First-principles data

crystal, symmetry, functional, result
Ag3Al5Cu4, "Cmm2, No. 35", DFT (PBEsol), cell volume V 356.2 Å³; number of atoms in the cell 24; volume per atom 14.84 Å³
LaS6SbTi, "P-1, No. 2", r2SCAN+rVV10, cell volume V 414.5 Å³; number of formula units Z 2; volume per atom 23.03 Å³
Hf3O8Ti, "I-42m, No. 121", SevenNet-l3i5+D3(BJ) (machine-learned potential), cell volume V 260.3 Å³; number of formula units Z 2
N6Sr, "Fddd, No. 70", SCAN+rVV10, cell volume V (56 atoms) 813.5 Å³
AlBiGaInSb4, "C2, No. 5", DFT (r2SCAN), cell volume V (16 atoms) 546.7 Å³
Cd5S4Te, "I-4m2, No. 119", DFT (PBE), cell volume V 558.6 Å³; number of formula units Z 2; volume per atom 27.93 Å³
BiGaO3, "R3c, No. 161", SevenNet-l3i5+D3(BJ) (machine-learned potential), cell volume V (hexagonal axes) 364.8 Å³; number of formula units Z 6
AlMo, "Fd-3m, No. 227", SevenNet-l3i5 (machine-learned potential), cell volume V (Z = 8) 245.0 Å³
Cu3WSe5, P-421m, r2SCAN+rVV10, cell volume V (36 atoms) 815.8 Å³
TaTiW2, Pm-3m, DFT (r2SCAN), cell volume V (16 atoms) 262.8 Å³
TaTe, P4/nmm, r2SCAN+rVV10, cell volume V (Z = 2) 95.08 Å³
BiInO3 (bismuth indate), "P63/mmc, No. 194", MACE-MPA-0 (machine-learned potential), cell volume V (Z = 2) 156.0 Å³
Al2Ga2Rh3, "R-3m, No. 166", DFT (r2SCAN), cell volume V (hexagonal axes) 308.5 Å³; number of atoms in the cell 21
HgLu2S4, "Fd-3m, No. 227", DFT (r2SCAN), cell volume V 1361 Å³; number of formula units Z 8
WC-type zirconium monosulfide, -, DFT (PBEsol), cell volume V (Z = 1) 34.56 Å³
rock-salt europium(II) oxide, -, SevenNet-l3i5 (machine-learned potential), cell volume V 131.3 Å³; number of atoms in the cell 8; volume per atom 16.41 Å³
GeHfSi3Ti, "C2, No. 5", PET-OMat-S (machine-learned potential), cell volume V (12 atoms) 188.8 Å³; volume per atom 15.74 Å³
HfSi8Ti2Zr, "Pm, No. 6", DFT (r2SCAN), cell volume V 184.9 Å³; number of formula units Z 1
HfZrLi2, P4mm, WC, cell volume V (4 atoms) 84.52 Å³
Mg2S3Zn, "P63/mcm, No. 193", DFT (r2SCAN), cell volume V 224.9 Å³; number of atoms in the cell 12
Cd4HgSSeTe3, Cm, DFT (r2SCAN), cell volume V 635.0 Å³; number of formula units Z 2
L10 CuNi, -, MEAM (force field), cell volume V (Z = 1) 22.70 Å³
Cd4HgSe2Te3, "Imm2, No. 44", Stillinger-Weber (force field), cell volume V 626.3 Å³; number of atoms in the cell 20
Ge3Si, R3m, DFT-LDA, "cell volume V (hexagonal axes, 12 atoms) 259.2 Å³"
MoTa2V3, "R-3m, No. 166", SevenNet-0 (machine-learned potential), "cell volume V (hexagonal axes, 18 atoms) 281.5 Å³"
CsCN (caesium cyanide), "Pmmn, No. 59", r2SCAN0, cell volume V 187.0 Å³; number of formula units Z 2
α-mercury(II) iodide, -, PBEsol+D3(BJ), cell volume V 222.9 Å³; number of formula units Z 2
CoIr2Si2, P-3m1, hybrid DFT (HSE06), cell volume V 65.28 Å³; number of formula units Z 1; volume per atom 13.06 Å³
LaPt4, "I4/mmm, No. 139", DFT (r2SCAN), cell volume V 191.8 Å³; number of atoms in the cell 10
CuNb5, "P4/mmm, No. 123", DFT (PBEsol), cell volume V (6 atoms) 99.26 Å³
MgPdV2O6, P-1, r2SCAN+U, cell volume V 241.4 Å³; number of formula units Z 2
BaCuPdSb2, "P4/nmm, No. 129", r2SCAN+SOC, cell volume V (10 atoms) 241.6 Å³